DFT results

1. SrSi(AsO4)2 (space group C2/m), holes: HSE06 + spin-orbit coupling Seebeck coefficient α for a doping density of 1e+18/cm³ at room temperature 675 uV/K, Seebeck coefficient α for a doping density of 1e+19/cm³ at room temperature 476 uV/K, Seebeck coefficient α for a doping density of 1e+20/cm³ at room temperature 280 uV/K, Seebeck coefficient α for a doping density of 1e+21/cm³ at room temperature 102 uV/K